DFT results

crystal, symmetry, theory, remark, result
CrTiN2, #156, DFT (PBEsol), -, conventional cell volume (12 atoms) 106.4 Å³
GaMgCa, #62, r2SCAN meta-GGA, -, unit-cell volume 292.4 Å³; number of atoms in the cell 12
CaZrN2, R-3m, SevenNet-0 (machine-learned potential), -, "unit-cell volume (hexagonal axes, 12 atoms) 162.5 Å³"
ScInLi2SSe3, #1, PET-OMat-S (machine-learned potential), -, unit cell volume (8 atoms) 208.4 Å³
Ta15RuBa8O48, #149, PBE0, -, cell volume V 1125 Å³; number of atoms in the cell 72
Al6P2AsSb3, #156, HSE06 hybrid DFT, -, cell volume V 301.3 Å³; number of formula units Z 1
IrLiS2, #164, HSE06 hybrid DFT, -, conventional cell volume (4 atoms) 63.11 Å³; volume per atom 15.78 Å³
Ru2SO6, P-1, r2SCAN+rVV10, -, unit-cell volume 869.0 Å³; number of atoms in the cell 72
ULiO3, #167, r2SCANh, -, "unit-cell volume (hexagonal axes, Z = 6) 382.0 Å³"
Ruddlesden–Popper Zr2Ba3O7, -, r2SCAN meta-GGA, -, unit cell volume 386.2 Å³; number of formula units Z 2; volume per atom 16.09 Å³
NiFeP2Br2, #6, PET-OMat-S (machine-learned potential), -, unit cell volume (Z = 1) 108.4 Å³
Ni4CaO8, #166, r2SCAN+U+rVV10, -, unit cell volume (hexagonal axes) 459.4 Å³; number of formula units Z 3
Ti2CAs, R-3m, DFT (PBEsol), -, "unit cell volume (hexagonal axes, 12 atoms) 157.1 Å³"
Zr2YN3, #164, r2SCAN meta-GGA, -, unit cell volume (6 atoms) 76.62 Å³
rock-salt titanium monocarbide, -, PW91, -, unit-cell volume 81.82 Å³; number of atoms in the cell 8; volume per atom 10.23 Å³
Tl2RbCsBr4, #10, r2SCAN+rVV10, -, unit cell volume 317.4 Å³; number of formula units Z 1; volume per atom 39.67 Å³
Al5La3O12, #230, r2SCAN meta-GGA, -, unit-cell volume 1907 Å³; number of formula units Z 8
Ga6N2P3As, #8, r2SCAN meta-GGA, -, unit cell volume 415.0 Å³; number of atoms in the cell 24
In2Ni3Pd, #187, RPBE, -, volume of the conventional unit cell (6 atoms) 103.3 Å³
Zn3Hg2MgTe6, #25, DFT (PBEsol), -, cell volume 370.7 Å³; number of atoms in the cell 12
MnMgS2, #160, DFT (PBEsol), not the ground state, unit-cell volume (hexagonal axes) 261.7 Å³; number of formula units Z 3; volume per atom 21.81 Å³
AuPd, #166, DFT (PBE), -, volume of the unit cell (hexagonal axes) 100.5 Å³; number of formula units Z 3
CoMn2Li2O8, #12, DFT (PBEsol), doubtful, unit cell volume 260.2 Å³; number of atoms in the cell 26
Ag3PTe2S2, Pc, DFT (PBEsol), -, unit cell volume (Z = 2) 401.9 Å³